Measured properties

Q: What conventional cell volume has been measured for NpS (NaCl type, Fm-3m, 8 atoms per cell)?
A: 169.3 Å³, or 21.16 Å³ per atom.

Q: What conventional cell volume has been measured for GaN (hexagonal, P63mc, Z = 2, 300 K)?
A: 45.64 Å³, or 11.41 Å³ per atom.